compound  symmetry  system  theory  remark  calculated band gap [eV]  measured
Ga2HgSe2Te2  C2, No. 5  -  r2SCAN  -  1.05  -
PdNbTi2  P4/mmm, No. 123  -  r2SCAN  -  0.00  -
CdHgGeSe4  I-4, No. 82  -  HSE06  -  1.60  -
WTi2CoN5  Cmc21, No. 36  -  r2SCAN  -  0.00  -
kuksite (Pb3Zn3TeO14P2)  -  -  HSE06  -  4.70  band gap = 4.9 eV (trigonal)
Ga2K2As3  P21/c, No. 14  +1.5% uniaxial strain along [100]  HSE06  -  1.76  -
Pt6RuFe  C2/m, No. 12  -  HSE06  -  0.00  -
Ga6Ho  P4/nbm, No. 125  -  r2SCAN  4f levels left out  0.00  -